First-principles data

r²SCAN+rVV10 gives Heusler MnCo2Si a unit-cell volume (16 atoms) of 172.8 Å³.
LDA predicts that PbAl2 in P-3m1, trigonal has a unit cell volume (3 atoms) of 65.00 Å³ and a volume per atom of 21.67 Å³.
PBEsol predicts that Na3Sb in Pmm2, orthorhombic has a volume of the unit cell of 110.8 Å³ and a number of atoms in the cell of 4.
r2SCAN gives Cu8SiGe in P4/m a conventional cell volume (10 atoms) of 118.6 Å³.
PBE+D3(BJ) predicts that Sn2S3Se in Pm has a cell volume V of 281.2 Å³ and a number of atoms in the cell of 12.
PBEsol predicts that ZnMnPbF6 in P312, trigonal has a cell volume V of 133.9 Å³, a number of atoms in the cell of 9 and a volume per atom of 14.87 Å³.
r2SCAN predicts that Pd3NbZr4 in P4/mmm, tetragonal has a volume of the conventional unit cell (Z = 1) of 151.4 Å³.
r²SCAN+rVV10 predicts that Pb3Sn5O12 in P1, triclinic has a volume of the unit cell of 291.1 Å³ and a number of formula units Z of 1.
r²SCAN+U predicts that NbFeBa2O6 in P-3m1, trigonal has a unit cell volume (Z = 3) of 415.2 Å³.
WC gives ordered ZnTe0.5S0.5 in P-4m2, tetragonal a conventional cell volume of 95.66 Å³ and a number of atoms in the cell of 4.
PBEsol gives Cs3OI in Pm-3m, cubic a volume of the conventional unit cell of 196.0 Å³ and a number of atoms in the cell of 5.
r2SCAN predicts that Mn3Co4Pb in I4/mmm has a conventional cell volume (Z = 2) of 203.8 Å³.
r2SCAN predicts that SnZr3O in Pm-3m, cubic has a unit-cell volume of 90.79 Å³, a number of atoms in the cell of 5 and a volume per atom of 18.16 Å³.
r2SCAN gives GaAl2Ni6Y6 in Immm, orthorhombic a unit-cell volume (Z = 2) of 556.8 Å³.
PBEsol gives ZrCo6SiGe5 in P6mm, hexagonal a unit cell volume (Z = 1) of 164.5 Å³ and a volume per atom of 12.66 Å³.
B3LYP gives Ag2Lu in I4/mmm, tetragonal a conventional cell volume of 128.8 Å³, a number of formula units Z of 2 and a volume per atom of 21.47 Å³.
SevenNet-l3i5 (machine-learned potential) gives VMo2Si6 in Fmmm a cell volume of 481.5 Å³ and a number of formula units Z of 4.
PBE gives Li2ClI in R-3m a unit cell volume (hexagonal axes) of 267.0 Å³ and a number of formula units Z of 3.
r²SCAN+rVV10 gives AuBiTe in C2/c, monoclinic a cell volume (24 atoms) of 685.0 Å³.
r²SCAN+rVV10 gives Al4CdSb4S in Cm, monoclinic a unit cell volume of 563.4 Å³ and a number of formula units Z of 2.
r²SCAN+rVV10 predicts that NiV5 in P2/m, monoclinic has a unit cell volume (Z = 1) of 75.64 Å³.
PET-OMat-S (machine-learned potential) predicts that PtCoSi4 in P4/mmm, tetragonal has a unit cell volume of 86.49 Å³, a number of formula units Z of 1 and a volume per atom of 14.41 Å³.
PBEsol predicts that Ga2In3B2As7 in R3m, rhombohedral has a unit cell volume (hexagonal axes, Z = 3) of 936.2 Å³.
r2SCAN predicts that RhLi2Sb in F-43m, cubic has a volume of the unit cell of 241.3 Å³, a number of formula units Z of 4 and a volume per atom of 15.08 Å³.
LDA predicts that 1T-SnSe2 has a unit-cell volume (3 atoms) of 74.05 Å³.
r2SCAN predicts that IrSbS3 in Pnma, orthorhombic has a unit-cell volume (20 atoms) of 402.8 Å³ and a volume per atom of 20.14 Å³.
LDA gives MgLu3N in Pm-3m a unit-cell volume of 98.93 Å³, a number of formula units Z of 1 and a volume per atom of 19.79 Å³.
MACE-MPA-0 (machine-learned potential) predicts that Zn3SiSe in P3m1, trigonal has a unit cell volume of 107.3 Å³ and a number of formula units Z of 1.
PBEsol gives InSbO3 in R3m a cell volume (hexagonal axes, Z = 3) of 235.5 Å³.
PBE gives rock-salt YSb in Fm-3m, cubic a volume of the unit cell of 238.1 Å³, a number of formula units Z of 4 and a volume per atom of 29.76 Å³.
PET-OMAD-S (machine-learned potential) predicts that Al3In2P3As2 in R3m, rhombohedral has a cell volume V (hexagonal axes) of 700.4 Å³ and a number of atoms in the cell of 30.
LAK predicts that InAs has a volume of the unit cell (Z = 4) of 240.8 Å³.